## Sn5GeSi3C in Cm
r2SCAN meta-GGA results
softest optical mode frequency at q = 0 (negative if unstable): 55.06 cm^-1

## YbCoIn5 in P4/mmm
r2SCAN meta-GGA results
volume dependence of the magnetic moment, ∂ln m/∂ln V: 4.14
hydrostatic bulk modulus: 64.5 GPa

## Cs5PTe in P4/mmm
HSE06 hybrid DFT results
theoretical Eg: 0.8 eV

## C34H24O2 in C2/c
HSE06+D3(BJ) results
volume: 9 A^3/atom

## monoclinic Mg2Zn8Se2Te3S5 in Pm
DFT (PBEsol) results
theoretical Eg: 1.1 eV

## orthorhombic V4NiPd in Cmmm, +3% biaxial strain in the (001) plane, other dimensions held
HSE06 hybrid DFT results
density of states within about 0.2 eV of the Fermi energy: 0.688 states/eV per atom
energy relative to the unstrained structure: 30.83 meV/atom
mean in-plane normal stress in the tension-positive convention: 11.91 GPa

## C32H16GeI2N8 in P-1
r2SCAN+rVV10 results
convex hull distance ΔE_hull: 220 meV/atom
atomization energy per atom: 5.54 eV atom⁻¹
density ρ: 2.07 g/cc
spin-orbit-corrected formation energy per atom: 0.040 eV atom⁻¹

## SnGe2C in P-6m2, neutral Sn vacancy, 32-atom cell, from the pure elements
SevenNet-l3i5 (machine-learned potential) results
defect formation enthalpy ΔHf: 3.3 eV

## alpha-NiMoO4
r2SCAN+U results
E_f: -1.7 eV atom⁻¹
experiment: formation enthalpy = -251.3 kcal/mol (298 K)

## Ba2Ni2In3 in C2/m
r2SCAN meta-GGA results
Ba 5d partial density of states at the Fermi level per eV per Ba atom: 0.51
Ni 3d partial density of states at the Fermi level per eV per Ni atom: 0.65
In 5s partial density of states at the Fermi level per eV per In atom: 0.038
In 5p partial density of states at the Fermi level per eV per In atom: 0.48

## Mg2ZnCdTe4 in I-4
r2SCAN meta-GGA results
CBM effective mass: 0.16 m_e

## tetragonal MgZrNi2Bi2 in I-42d
r2SCAN meta-GGA results
shortest Zr–Ni distance: 2.64 Å
shortest Ni–Bi distance: 2.68 Å
shortest Mg–Ni distance: 2.75 Å

## polar orthorhombic HfO2 in Pca2_1, Na interstitial migration, +1 charge state
r2SCAN meta-GGA results
remark: 2 of the search's elastic bands or relaxations gave no result, which could hide a lower path
barrier to migration in the [0 0 1] direction: 2.10 eV
activation barrier for migration along the (0 1 0) plane (upper bound): 2.45 eV

## hexagonal Hf3RhC2 in P6_3/mmc
r2SCAN meta-GGA results
net magnetic moment μ: 0.0 μB per atom

## orthorhombic Mg14MnAl in Amm2
r2SCAN meta-GGA results
E_f: 0.0 eV atom⁻¹

## cubic CoSnGe in F-43m
r2SCAN meta-GGA results
DOS(EF): 0.48 per eV per atom

## Ba2PdGa4Ge3 in P-4m2
r2SCAN meta-GGA results
absolute value of eQV_zz/h at the palladium nucleus: 59.1 MHz
Pd NQR frequency ν_NQR (highest line): 17.7 MHz

## K2Zn5As4 in Cmcm
r2SCAN+rVV10 results
net magnetic moment μ: 0.0 μB per atom

## monoclinic HfSe3(001) with an orthorhombic V2MoO8(010) overlayer
r2SCAN+rVV10 results
interfacial work of separation: 0.30 J m-2
shortest film–substrate distance: 3.19 Å
interface dipole potential: 0.79 eV

## glassy HfO2–TiO2–ZrO2–Sc2O3 (52.1 mol% HfO2, 24.5 mol% TiO2, 17 mol% ZrO2, 6.4 mol% Sc2O3)
r2SCAN+rVV10 results
remark: a learned potential made the glass
optical relative permittivity ε_opt: 4.65
static dielectric constant κ: 23.3

## CdZnTeSe in Cc
r2SCAN+rVV10 results
theoretical Eg: 1.3 eV

## RbSbS3 in P21
r2SCAN's harmonic phonons results
band gap shift due to zero-point motion in a fixed cell, with phonons from r2SCAN: -142 meV
ΔEg(300 K) at fixed lattice parameters with r2SCAN phonons: -341 meV

## tetragonal Ag2BeSnS4 in I-4, at 300 K
r2SCAN meta-GGA results
phonon frequency below which 50% of the heat is carried: 29 cm^-1
phonon frequency below which 90% of the heat is carried: 87 cm^-1

## orthorhombic K2MnO4 in Pnma
r2SCAN+U results
E_f: -1.7 eV atom⁻¹
experiment: formation enthalpy = -1180 kJ/mol, or -1.747 eV/atom (orthorhombic)